First-principles data

Calculations on TaBeB in Pnma with r²SCAN yield a volume of the unit cell (Z = 4) of 121.4 Å³.
With r²SCAN, we obtain for MgZnSi2As4 in I-4 a volume of the unit cell of 359.0 Å³ and a number of formula units Z of 2.
Calculations on TiSe in P63/mmc with PBEsol yield a volume of the unit cell of 65.94 Å³ and a number of formula units Z of 2.
With r²SCAN+rVV10, we obtain for C6H6ClN5 in P21, #4 a volume of the unit cell (36 atoms) of 381.6 Å³.
With r²SCAN+U, we obtain for Y4FeTaO10 in Pm, #6 a volume of the unit cell of 837.8 Å³, a number of formula units Z of 4 and a volume per atom of 13.09 Å³.
With revPBE+D3, we obtain for C40 tantalum disilicide a volume of the unit cell of 125.2 Å³ and a number of atoms in the cell of 9.
Calculations on Mg3Sb2 in P-3m1 with PBEsol yield a volume of the unit cell (5 atoms) of 128.1 Å³.
Calculations on KCr3S3 in Fmmm, #69 with r²SCAN yield a volume of the unit cell (56 atoms) of 1222 Å³.
Calculations on RuRh5Ga6 in Immm with r²SCAN yield a volume of the unit cell (Z = 2) of 323.8 Å³.
Calculations on Ca2BeN2 in I4/mmm, #139 with r²SCAN yield a volume of the unit cell of 144.5 Å³ and a number of formula units Z of 2.
With HSE06, we obtain for L12 TiPd3 a volume of the unit cell (Z = 1) of 58.66 Å³.
Calculations on Cs3Li3As2 in R-3m with HSE06 yield a volume of the unit cell (hexagonal axes) of 822.1 Å³ and a number of atoms in the cell of 24.
Calculations on dimagnesium silicate in P-3m1, #164 with PBEsol yield a volume of the unit cell (Z = 2) of 146.7 Å³ and a volume per atom of 10.48 Å³.
With PBE, we obtain for Sn2CSiO8 in C2, #5 a volume of the unit cell of 343.1 Å³ and a number of atoms in the cell of 24.
With PBE, we obtain for Ni2InAl in P4/mmm, #123 a volume of the unit cell (4 atoms) of 55.96 Å³.
With r²SCAN, we obtain for Mg3Rh2Ni in Cmmm a volume of the unit cell of 172.9 Å³ and a number of atoms in the cell of 12.
Calculations on Si4C3Ge in I-42m, #121 with r²SCAN yield a volume of the unit cell (Z = 2) of 200.7 Å³.
Calculations on hexagonal cesium cadmium tribromide with r²SCAN yield a volume of the unit cell of 352.8 Å³ and a number of atoms in the cell of 10.
With r²SCAN, we obtain for Y3InTe6 in Cmc21, #36 a volume of the unit cell (40 atoms) of 1344 Å³.
Calculations on Mg3Rh2Pt in P4/mmm, #123 with r²SCAN yield a volume of the unit cell of 89.52 Å³, a number of atoms in the cell of 6 and a volume per atom of 14.92 Å³.
Calculations on Be4Si2O7(OH)2 in Cmc21 with PBE yield a volume of the unit cell (68 atoms) of 627.6 Å³.
Calculations on Ca2Pd3Ga in R-3m with HSE06 yield a volume of the unit cell (hexagonal axes, Z = 3) of 342.8 Å³ and a volume per atom of 19.04 Å³.
Calculations on Cs2Ga2As2O in C2/m, #12 with OFR2 yield a volume of the unit cell (14 atoms) of 361.9 Å³.
Calculations on ScB2C2 in Pbam, #55 with r²SCAN yield a volume of the unit cell (Z = 4) of 184.6 Å³.